DFT results

- orthorhombic V2Al5Ge5 [Cmcm]: r²SCAN unit cell volume (48 atoms) 785.3 Å³
- monoclinic Mg10TlGa [C2]: LAK unit cell volume (24 atoms) 528.3 Å³
- Zn2CuAg [Imma]: optPBE-vdW unit cell volume (Z = 4) 240.9 Å³
- Mo2AsP [P-6m2]: r²SCAN unit cell volume 60.98 Å³, number of formula units Z 1
- monoclinic Nb6C5: PBEsol unit cell volume 263.0 Å³, number of formula units Z 2
- orthorhombic InGa3AsPSb2 [I212121]: MACE-MPA-0 (machine-learned potential) unit cell volume (32 atoms) 877.5 Å³
- monoclinic AlMo [C2/m]: PBEsol unit cell volume (Z = 6) 180.3 Å³
- monoclinic Cs2AuInH6 [Cm]: r²SCAN unit cell volume (Z = 2) 439.8 Å³, volume per atom 21.99 Å³
- cubic Pt3Au [Pm-3m]: MACE-MPA-0 (machine-learned potential) unit cell volume (4 atoms) 64.48 Å³
- trigonal Pb2Si3C4Ge [P3m1]: rev-vdW-DF2 unit cell volume 151.3 Å³, number of atoms in the cell 10
- Li2LaBiSeS3 [Pm]: LDA unit cell volume 172.1 Å³, number of formula units Z 1
- tetragonal Rb2AsI5 [I4mm]: MACE-MPA-0 (machine-learned potential) unit cell volume 785.3 Å³, number of formula units Z 2
- monoclinic Li2ZrO3 [C2/c]: PET-MAD (a learned potential that was trained on r2SCAN), at its own relaxed structure and not DFT's unit cell volume 243.4 Å³, number of formula units Z 4
- tetragonal Cu3FeS4 [I-42m]: r²SCAN unit cell volume 281.4 Å³, number of formula units Z 2
- SrCu2O2 [I41/amd]: r2SCAN+rVV10 unit cell volume (Z = 4) 287.0 Å³
- tetragonal MgAg2SiSe4 [I-42m]: N12-SX unit cell volume (Z = 2) 403.1 Å³
- LaCo2Sn2 [P4/nmm]: r²SCAN unit cell volume (10 atoms) 212.2 Å³
- cubic GdEuB12 [Fm-3m]: PBE+U unit cell volume (Z = 4) 567.8 Å³
- rhombohedral AgCu2Co2 [R3m]: PET-OMat-S (machine-learned potential) unit cell volume (hexagonal axes, Z = 3) 191.2 Å³
- rhombohedral MgZrO3 [R32]: r²SCAN unit cell volume (hexagonal axes, 30 atoms) 371.7 Å³
- tetragonal K5Sr2Bi3 [I4/mmm]: PET-OMat-S (machine-learned potential) unit cell volume 907.7 Å³, number of formula units Z 2
- hexagonal Cs6Se2ICl [P-6m2]: LDA unit cell volume 484.2 Å³, number of atoms in the cell 10, volume per atom 48.42 Å³
- monoclinic Ge7C [Cm]: PET-OMat-S (machine-learned potential) unit cell volume 328.0 Å³, number of atoms in the cell 16
- trigonal SeAs2O6F2 [P-3]: rVV10 unit cell volume (11 atoms) 159.4 Å³, volume per atom 14.49 Å³